Q: What does DFT-PBE give for Co3 Fe2 Y1 (space group P6/mmm)?
A: The volume of the conventional unit cell is 84.96 Å³ and the number of formula units Z is 1.

Q: What does DFT-PBEsol give for Cr3W3Os2S8 (space group P1)?
A: The volume of the unit cell is 232.0 Å³, the number of formula units Z is 1 and the volume per atom is 14.50 Å³.